Simulation summary

Compound & Space group & Theory & Remark & Result \\
\hline
Au₃Ag & P6̄m2 & HISS & - & volume of the unit cell (Z = 1) 70.45 Å³ \\
Mg₂ZrTiN₄ & P2/m & SevenNet-0 (machine-learned potential) & - & volume of the unit cell 87.79 Å³; number of formula units Z 1; volume per atom 10.97 Å³ \\
H₅NI₂ & Imm2 & r2SCAN+D3(BJ) & - & unit-cell volume (16 atoms) 311.0 Å³ \\
Li₂SrSe₂ & P3̄m1 & DFT-r2SCAN & - & conventional cell volume 116.2 Å³; number of atoms in the cell 5 \\
CuCN & P6mm & PET-MAD-S 1.6+D3(BJ) (machine-learned potential) & doubtful: it relaxed to a cell whose proportions differ from the given one's by over 8% & unit cell volume (Z = 1) 43.08 Å³; volume per atom 14.36 Å³ \\
Fe(IO₃)₃ & P6₃ & DFT-r2SCAN & - & conventional cell volume 391.3 Å³; number of atoms in the cell 26 \\
WPN & P3m1 & RPBE & - & volume of the unit cell (3 atoms) 37.88 Å³ \\
HfCuSiP & P4/nmm & PET-OMAD-S (machine-learned potential) & - & unit cell volume (Z = 2) 116.7 Å³ \\